Calculated properties

At the r2SCAN+rVV10 level, Rb2PdMoS4 [Fddd] shows an E above hull of 24 meV/atom, an E_coh per atom of 4.07 eV/atom and a mass density of 3.88 g cm⁻³.

According to r2SCAN+U+rVV10, KCuVCl6 [C2, no. 5] has an E above hull of 22 meV/atom and a mass density of 2.65 g cm⁻³.

According to r2SCAN+U, Y2FePuO8 [Cmmm, no. 65] has an E above hull of 151 meV/atom, a mass density of 6.16 g cm⁻³ and a spin-orbit-corrected formation energy per atom of -2.908 eV/atom.

At the DFT-r2SCAN level, BaNiPuS4 [P-1, no. 2] shows an E above hull of 62 meV/atom, an E_coh per atom of 4.70 eV/atom, a mass density of 5.71 g cm⁻³ and a spin-orbit-corrected formation energy per atom of -1.601 eV/atom.

According to r2SCAN+rVV10, PdBrCl3 [P1, no. 1] has an E above hull of 47 meV/atom, an E_coh per atom of 2.45 eV/atom and a mass density of 3.90 g cm⁻³.

According to DFT-r2SCAN, CsS2O4 [P21/c, no. 14] has an E above hull of 35 meV/atom, an E_coh per atom of 4.06 eV/atom and a mass density of 3.03 g cm⁻³.

At the r2SCAN+U level, K2MnIn2O6 [C2/m, no. 12] shows an E above hull of 25 meV/atom and a mass density of 4.76 g cm⁻³.

At the r2SCAN+rVV10 level, RbCeZnTe3 [Cmcm, no. 63] shows an E above hull of 6 meV/atom, an E_coh per atom of 3.68 eV/atom, a mass density of 5.23 g cm⁻³ and a spin-orbit-corrected formation energy per atom of -1.274 eV/atom.

According to r2SCAN+rVV10, Rb3CeTb3Se8 [R-3m, no. 166] (remark: 4f levels left out) has an E above hull of 26 meV/atom and a mass density of 5.16 g cm⁻³.

According to r2SCAN+rVV10, C14H20CuN4O12Zn [P-1, no. 2] has an E above hull of 200 meV/atom, an E_coh per atom of 4.67 eV/atom and a mass density of 2.02 g cm⁻³.

According to DFT-r2SCAN, Na3PaTi2S6 [C2/m, no. 12] has an E above hull of 19 meV/atom, an E_coh per atom of 4.73 eV/atom, a mass density of 4.05 g cm⁻³ and a spin-orbit-corrected formation energy per atom of -1.672 eV/atom.

According to r2SCAN+U, Sr2YFe3O8 [P4/mmm] has an E above hull of 0.0 meV/atom and a mass density of 5.31 g cm⁻³.

According to r2SCAN+U, LiBaCrF6 [P21/c, no. 14] has an E above hull of 3 meV/atom and a mass density of 4.28 g cm⁻³.

According to DFT-r2SCAN, KAlPH [P63mc, no. 186] has an E above hull of 0.0 meV/atom, an E_coh per atom of 3.17 eV/atom and a mass density of 2.01 g cm⁻³.

At the r2SCAN+rVV10 level, Dy3NTe3 [P21/c, no. 14] (remark: 4f levels left out) shows an E above hull of 0.0 meV/atom, a mass density of 7.54 g cm⁻³ and a spin-orbit-corrected formation energy per atom of -1.781 eV/atom.

According to r2SCAN+rVV10, C12H16Cl4N2O6Pt [P-1, no. 2] has an E above hull of 157 meV/atom, an E_coh per atom of 4.62 eV/atom, a mass density of 2.33 g cm⁻³ and a spin-orbit-corrected formation energy per atom of -0.519 eV/atom.

According to r2SCAN+rVV10, Tl4Y3UTe8 [R-3m, no. 166] has an E above hull of 3 meV/atom, an E_coh per atom of 4.17 eV/atom, a mass density of 7.03 g cm⁻³ and a spin-orbit-corrected formation energy per atom of -1.093 eV/atom.

At the DFT-r2SCAN level, Rb2NaMg2H7 [I4/mmm] shows an E above hull of 29 meV/atom, an E_coh per atom of 2.16 eV/atom and a mass density of 2.35 g cm⁻³.

According to r2SCAN+rVV10, SrN2Br2 [C2/m, no. 12] has an E above hull of 49 meV/atom, an E_coh per atom of 4.32 eV/atom and a mass density of 2.83 g cm⁻³.

According to DFT-r2SCAN, KZrS2F [P21/m, no. 11] has an E above hull of 0.0 meV/atom, an E_coh per atom of 5.05 eV/atom and a mass density of 3.05 g cm⁻³.

According to r2SCAN+rVV10, CmHAt2 [P63/mmc, no. 194] has an E above hull of 0.0 meV/atom, a mass density of 9.48 g cm⁻³, a total magnetic moment of 0.00 μB per formula unit and a spin-orbit-corrected formation energy per atom of -1.011 eV/atom.

At the DFT-r2SCAN level, Ca2N2Se [P-1, no. 2] shows an E above hull of 45 meV/atom, an E_coh per atom of 4.53 eV/atom and a mass density of 3.35 g cm⁻³.

At the r2SCAN+U level, Li2SrPuCl8 [P-1, no. 2] shows an E above hull of 49 meV/atom and a mass density of 3.17 g cm⁻³.

At the DFT-r2SCAN level, RaNi2S4 [P21/m, no. 11] shows an E above hull of 24 meV/atom, an E_coh per atom of 4.18 eV/atom, a mass density of 5.30 g cm⁻³ and a spin-orbit-corrected formation energy per atom of -0.958 eV/atom.

At the r2SCAN+U level, Ca5CuO6 [C2/m, no. 12] shows an E above hull of 79 meV/atom and a mass density of 3.81 g cm⁻³.

According to DFT-r2SCAN, CrCoSi [Pnma, no. 62] has an E above hull of 0.0 meV/atom, an E_coh per atom of 4.68 eV/atom and a mass density of 6.43 g cm⁻³.

According to DFT-r2SCAN, PbDyCuSe3 [Pnma] (remark: 4f levels left out) has an E above hull of 0.0 meV/atom, a mass density of 7.64 g cm⁻³ and a spin-orbit-corrected formation energy per atom of -1.155 eV/atom. Measurements on PbDyCuSe3 (orthorhombic) find a density of 7.734 g/cm³ (calculated from X-ray cell).

According to r2SCAN+rVV10, ordered Hg0.5Cd0.5S [P-4m2, no. 115] has an E above hull of 26 meV/atom, an E_coh per atom of 2.54 eV/atom, a mass density of 6.19 g cm⁻³ and a spin-orbit-corrected formation energy per atom of -0.493 eV/atom.

According to r2SCAN+rVV10, C8H10ClNO3 [P-1] has an E above hull of 193 meV/atom, an E_coh per atom of 4.74 eV/atom and a mass density of 1.56 g cm⁻³.

According to r2SCAN+U, MgAl2VO6 [P1, no. 1] has an E above hull of 57 meV/atom and a mass density of 4.07 g cm⁻³.

At the r2SCAN+rVV10 level, AgAl3As2Te2 [P-4m2, no. 115] shows an E above hull of 32 meV/atom, an E_coh per atom of 3.66 eV/atom, a mass density of 4.69 g cm⁻³ and a spin-orbit-corrected formation energy per atom of -0.466 eV/atom.

According to DFT-r2SCAN, Sn(AsO4)(OH) [P-1, no. 2] has an E above hull of 0.0 meV/atom, an E_coh per atom of 4.31 eV/atom, a mass density of 4.57 g cm⁻³ and a spin-orbit-corrected formation energy per atom of -1.473 eV/atom.